{"formula": "InMo3Se3", "sg": "#176", "xc": "DFT-r2SCAN", "elastic constant C11 [GPa]": 39.8, "elastic constant C12 [GPa]": 20.9, "elastic constant C13 [GPa]": 20.9, "elastic constant C33 [GPa]": 242, "elastic constant C44 [GPa]": 17.6}
{"formula": "Co2Pt2O7", "sg": "#227", "case": "300 K", "xc": "r2SCAN+U", "third-order force as a percentage of the second-order force for classical thermal displacements": 12, "four-phonon scattering as a percentage of all scattering of heat-carrying phonons": 8, "coherence contribution to lattice thermal conductivity in percent": 8}
{"formula": "BaSrCoO4", "sg": "#11", "xc": "r2SCAN+U shifted to the HSE06 gap", "real part of the refractive index at 589 nm with the electric field 4° off the b axis": 2.00, "refractive index n at 21° from [100] (λ = 589 nm)": 2.05, "refractive index at 589 nm at 40° to the c axis": 2.07}
{"formula": "LaCdAsO", "sg": "P4/nmm", "case": "carriers: electrons", "xc": "HSE06 with spin-orbit coupling where it matters, at 300 K", "density of states effective mass for electrons m_de with the HSE06 hybrid functional [m_0]": 0.45}
{"formula": "BaSrNb2O6", "sg": "#225", "case": "at 7.5 GPa", "xc": "PET-OMat-S (machine-learned potential)", "remark": "without LO-TO splitting", "highest Γ-point phonon frequency [cm-1]": 800}
{"formula": "BeCdSe2", "sg": "#115", "case": "neutral cadmium monovacancy (V_Cd), 32-atom cell, μ_i = μ_i(pure element)", "xc": "DFT-HSE06", "remark": "doubtful: it includes the strain energy of another functional's geometry", "formation energy E_f [eV]": 3.17}
{"formula": "BaScS2F", "sg": "#123", "case": "electron transport", "xc": "HSE06 with spin–orbit coupling", "peak thermoelectric power factor per relaxation time at 300 K [×10¹⁰ W/(m K² s)]": 4.4, "peak thermoelectric power factor per relaxation time at 600 K [×10¹⁰ W/(m K² s)]": 13, "peak thermoelectric power factor per relaxation time at 900 K [×10¹⁰ W/(m K² s)]": 24}
{"formula": "MoTaNb2W4", "sg": "#12", "xc": "DFT-r2SCAN", "average distance from the Mo site to its 8 nearest neighbors [angstrom]": 2.766}
{"formula": "Fe5CoGa2", "sg": "#55", "xc": "LDA (VWN)", "calculated band-gap energy [eV]": 0.00}
{"formula": "LaNiZn", "sg": "#62", "xc": "DFT-r2SCAN", "volume-normalized absorption cross section of a small nanosphere in water (400–700 nm) [μm²/μm³]": 15, "volume-normalized absorption cross section of a small nanosphere in water (700–1350 nm) [μm²/μm³]": 5.2}
{"formula": "SrSbF7", "sg": "#2", "xc": "DFT-r2SCAN", "elastic constant C11 [GPa]": 76.9, "elastic constant C12 [GPa]": 22.7, "elastic constant C13 [GPa]": 13.0, "elastic constant C22 [GPa]": 61.3, "elastic constant C23 [GPa]": 37.4, "elastic constant C33 [GPa]": 48.0}
{"formula": "VSe2", "sg": "#166", "xc": "r2SCAN with spin–orbit coupling", "anisotropy constant K [MJ/m³]": -0.97, "MAE [meV per magnetic atom]": -0.38, "spin magnetization [T]": 0.20}
{"formula": "Ca3InO", "sg": "#194", "xc": "DFT-r2SCAN", "partial DOS of Ca 3d states at E_F per eV and Ca atom": 0.23, "partial DOS of In 5s states at E_F per eV and In atom": 0.014, "partial DOS of In 5p states at E_F per eV and In atom": 0.90, "partial DOS of O 2p states at E_F per eV and O atom": 0.023}
{"formula": "AgBi3Se5", "sg": "C2/m", "xc": "r2SCAN shifted to the HSE06 gap with spin–orbit coupling", "long-wavelength limit of the optical refractive index n_∞": 4.74, "high-frequency dielectric constant ε_∞": 22.4, "refractive index at a wavelength of 589 nm": 4.93, "birefringence in the long-wavelength limit": 0.450, "birefringence Δn at 589 nm": 0.681, "direct optical absorption onset E_onset at 1 μm⁻¹ [eV]": 0.47}
{"formula": "Fm-3m Pt(111) on P41212 TeO2(101)", "xc": "r2SCAN+rVV10", "remark": "this method failed a lab check: work of separation", "ideal work of separation [J/m2]": 0.97}
{"formula": "CaRuIrSi2", "sg": "#119", "case": "Ru-99 Moessbauer spectrometry", "xc": "DFT-r2SCAN", "Ru Mössbauer isomer shift with respect to ruthenium metal [mm/s]": -0.36, "quadrupolar coupling constant at the Ru nucleus [mm/s]": 0.31, "electric field gradient V_zz at Ru [×10²¹ V/m²]": 3.99, "η_Q(Ru)": 0.00}
{"formula": "CaCrO3", "sg": "Pnma", "xc": "r2SCAN+U", "hull distance [meV per atom]": 46, "crystallographic density D_x [g/cm³]": 4.44}
{"formula": "Fe7Ti3O15", "sg": "#9", "case": "(103) facet", "xc": "DFT-r2SCAN", "remark": "may be polar", "surface energy γ [J/m2]": 1.13}
{"formula": "HfPd14Cu", "sg": "#123", "xc": "DFT-r2SCAN", "per-atom electron population of the occupied Hf(5d) states": 2.6, "Hf 5d-band center vs. E_F (occupied states) [eV]": -3.36, "per-atom electron population of the occupied Pd(4d) states": 9.3, "Pd 4d-band center vs. E_F (occupied states) [eV]": -2.58, "per-atom electron population of the occupied Cu(3d) states": 9.8, "Cu 3d-band center vs. E_F (occupied states) [eV]": -1.97}
{"formula": "rock-salt SnSe", "sg": "Fm-3m", "case": "holes", "xc": "r2SCAN with spin–orbit coupling", "remark": "The undoped crystal's own electrons and holes change the coefficient by 10 μV/K or more up to 10¹⁸ per cm³ at 300 K, up to 10¹⁹ at 600 K and up to 10²⁰ at 900 K, and the second set's often at heavier doping and lower temperature too. Those values, of which some even have their sign reversed, hang on the gap, and on giving electrons and holes the same relaxation time. r2SCAN usually makes a gap too narrow. HSE06 gives these bands a gap of 0.20 eV", "thermopower S with 1e+18 carriers/cm³ at 600 K [μV K⁻¹]": -23, "thermopower S with 1e+19 carriers/cm³ at 600 K [μV K⁻¹]": 69, "thermopower S with 1e+20 carriers/cm³ at 600 K [μV K⁻¹]": 169, "thermopower S with 1e+21 carriers/cm³ at 600 K [μV K⁻¹]": 77}
{"formula": "MnC4H4O4·4H2O", "sg": "#2", "xc": "r2SCAN+U+rVV10", "elastic constant C24 [GPa]": -6.2, "elastic constant C25 [GPa]": -2.9, "elastic constant C26 [GPa]": 11.4, "elastic constant C34 [GPa]": -5.2, "elastic constant C35 [GPa]": -3.7, "elastic constant C36 [GPa]": 7.7}
{"formula": "YGaCl6", "sg": "#225", "xc": "DFT-PBEsol", "electron band mass [m_0]": 0.45}
{"formula": "LaSc5Ru6", "sg": "#71", "xc": "DFT-r2SCAN", "partial DOS of La 5d states at E_F per eV and La atom": 0.33, "partial DOS of La 4f states at E_F per eV and La atom": 0.043, "partial DOS of Sc 3d states at E_F per eV and Sc atom": 0.29, "partial DOS of Ru 4d states at E_F per eV and Ru atom": 0.46}
{"formula": "RbMoO3(IO3)", "sg": "Pna21", "case": "N on O's site, site 4a at 0.06 0.52 0.97", "xc": "r2SCAN with HSE06 band edges", "remark": "further charges may be stable", "transition level ε(3+/1-) measured from the VBM [eV]": 1.84, "transition level ε(3+/1-) measured down from the CBM [eV]": 1.92}
{"formula": "La2Au6Sn", "sg": "#164", "xc": "DFT-r2SCAN", "remark": "metallic, and in good metals electrons carry most of the heat", "B/G": 5.11, "longitudinal acoustic velocity [km s⁻¹]": 3.07, "transverse elastic wave velocity v_t [km s⁻¹]": 1.21, "average acoustic velocity [km s⁻¹]": 1.37, "characteristic Debye temperature Θ [K]": 144, "κ_L,min [W/m-K]": 0.38}
{"formula": "Pa3Rh3Sb4", "sg": "I-43d", "case": "start: r²SCAN", "xc": "GW (G0W0 from r2SCAN)", "calculated band-gap energy [eV]": 0.84}
{"formula": "In2Se3", "sg": "#12", "xc": "r2SCAN+rVV10", "hole eff. mass (3° from [10−1]) [m_0]": 0.38, "hole eff. mass (17° from [101]) [m_0]": 1.7, "effective mass of holes in the b direction [m_0]": 2.8}
{"formula": "Cs2Bi2US6", "sg": "#12", "xc": "r2SCAN+rVV10", "electron m* (∥ a) [m_0]": 12, "b-axis electron effective mass [m_0]": 19}
{"formula": "rhombohedral BaTiO3", "sg": "#160", "case": "titanium monovacancy (V_Ti), in the growth regime where the defect forms most readily", "xc": "r2SCAN with HSE06 band edges", "defect formation energy with E_F halfway between the VBM and CBM [eV]": 1.63}
{"formula": "C4H6ClLiO6", "sg": "P-1", "case": "electrons", "xc": "HSE06 with spin–orbit coupling", "remark": "The electrons are so heavy that they may hop rather than move in bands, which the calculation assumes", "thermopower S with 1e+18 carriers/cm³ at 300 K [μV K⁻¹]": -708, "thermopower S with 1e+19 carriers/cm³ at 300 K [μV K⁻¹]": -510, "thermopower S with 1e+20 carriers/cm³ at 300 K [μV K⁻¹]": -312, "thermopower S with 1e+21 carriers/cm³ at 300 K [μV K⁻¹]": -126}
{"formula": "Pb2ZnO2BrCl", "sg": "#8", "xc": "rVV10", "mean atomic volume [Å³/atom]": 21.6}
{"formula": "ZnMnCr4Se8", "sg": "#216", "case": "600 K", "xc": "DFT-r2SCAN", "frequency at 50% cumulative lattice thermal conductivity for 100 nm grains [cm-1]": 56, "frequency at 90% cumulative lattice thermal conductivity for 100 nm grains [cm-1]": 123}